Calculated properties

When Sb3GaN2As2 in Amm2 is calculated with DFT-r2SCAN, the volume of the conventional unit cell (Z = 2) is 320.3 Å³ and the volume per atom is 20.02 Å³.

When CsK2RbAu2P2 in No. 6 is calculated with DFT-HSE06, the conventional cell volume is 251.9 Å³ and the number of formula units Z is 1.

When PdCoSi2 in No. 123 is calculated with MACE-MPA-0 (machine-learned potential) (remark: doubtful: it relaxed to a cell whose proportions differ from the given one's by over 8%), the unit cell volume (Z = 1) is 49.20 Å³ and the volume per atom is 12.30 Å³.

We ran DFT-r2SCAN on ordered CaMg1.5Zn0.5 in No. 166 and found that its unit-cell volume (hexagonal axes) is 466.2 Å³ and its number of atoms in the cell is 18.